DFT results

With r²SCAN+rVV10, we obtain for monoclinic Ba₂CaP₂ (space group P2₁/c) (evaluated at temperature T = 600 K) a frequency at which the normalised accumulated lattice thermal conductivity reaches 50% of 30 cm-1 and a frequency at which the normalised accumulated lattice thermal conductivity reaches 90% of 174 cm-1.
With r²SCAN, we obtain for Sr2Pd4Ge3Sb (space group P-4m2) an interband contribution to ε_2 at 0.5 eV of 48, an interband contribution to ε_2 at 0.75 eV of 38, an interband contribution to ε_2 at 1 eV of 40, an interband contribution to ε_2 at 1.25 eV of 31, an interband contribution to ε_2 at 1.5 eV of 18 and an interband contribution to ε_2 at 2 eV of 11.
With r²SCAN, we obtain for orthorhombic MoNiRuW (space group Pmmm) a C11 of 380 GPa, a C12 of 285 GPa, a C13 of 222 GPa, a C22 of 378 GPa, a C23 of 207 GPa and a C33 of 446 GPa.
With r²SCAN, we obtain for Zn2NiTi3O9 (space group P-3) an average volume per atom of 10 Å3/atom.
Calculations on rhombohedral Co₄GeMn₃ (space group R3̄m) with r²SCAN yield a ρ of 8.55 g/cm3, a ΔE vs. competing phases of 31 meV per atom, a cohesive energy of 4.26 eV/atom and a D(E_F) of 0.55 per eV per atom.
Calculations on orthorhombic PtSi₃Y₃ (space group Imm2) with r²SCAN yield a net spin magnetic moment including spin–orbit interaction of 0.16 μB per formula unit.
With r²SCAN+rVV10, we obtain for monoclinic Cl₄LiRbSn (space group P2₁/m) a shortest Li–Cl distance of 2.24 Å, a shortest Sn–Cl distance of 2.64 Å and a shortest Rb–Cl distance of 3.19 Å.
Calculations on tetragonal Cl₄NRe (space group I4) with r²SCAN+rVV10 yield a B_0 of 17 GPa.
Calculations on Gd3BiO4Br4 (space group Amm2) with r²SCAN+rVV10 yield a formation energy relative to the convex hull of 0.0 meV per atom, a cohesive energy of 5.47 eV/atom, a ρ of 7.20 g/cm3 and a formation enthalpy with spin-orbit coupling of -2.700 eV/atom.
Calculations on As2OS2 (space group P4/nmm) with rVV10 yield a lowest optical-branch frequency at the BZ center (negative for an imaginary mode) of -243.5 cm-1.
With HSE06, we obtain for trigonal BaO₂Zn (space group P3₁21) (-1.2% axial strain in the [0001] direction) a calculated bandgap of 4.0 eV.
With r²SCAN+rVV10, we obtain for rhombohedral Bi₂Pb₆Po₂S₇ (space group R3̄m) a mean Bader charge on lead atoms of 1.06 e, a mean Bader charge on bismuth atoms of 0.83 e, a mean Bader charge on polonium atoms of -0.33 e and a mean Bader charge on sulfur atoms of -1.05 e.